First-principles data

DFT (r2SCAN) run on AgAu4In in C2/m finished: interband ε2 averaged over 800–2500 nm = 28
r2SCAN+rVV10 run on Ag3Ba2Bi4In in P-4m2, #115 finished: interband ε2 averaged over 800–2500 nm = 15
DFT (r2SCAN) run on GaSc in Cmmm, #65 finished: interband ε2 averaged over 800–2500 nm = 28
DFT (r2SCAN) run on NaSn5 in P-421m, #113 finished: interband ε2 averaged over 800–2500 nm = 20
DFT (r2SCAN) run on Y3NiGa10 in Pmmm finished: interband ε2 averaged over 800–2500 nm = 32
DFT (r2SCAN) run on AuIrPt2 in R-3m, #166 finished: interband ε2 averaged over 800–2500 nm = 80
DFT (r2SCAN) run on Co2Si7Y3 in Cmmm, #65 finished: interband ε2 averaged over 800–2500 nm = 26
DFT (r2SCAN) run on Ca3NiSi3 in C2/m finished: interband ε2 averaged over 800–2500 nm = 14
DFT (r2SCAN) run on CuAu3Zn2 in Cmmm finished: interband ε2 averaged over 800–2500 nm = 15
DFT (r2SCAN) run on AlBaSn3 in Cmcm, #63 finished: interband ε2 averaged over 800–2500 nm = 22
DFT (r2SCAN) run on Pd2Pt9Ti in P4/mmm, #123 finished: interband ε2 averaged over 800–2500 nm = 80
DFT (r2SCAN) run on InLa2Ni4P3 in P-4m2, #115 finished: interband ε2 averaged over 800–2500 nm = 24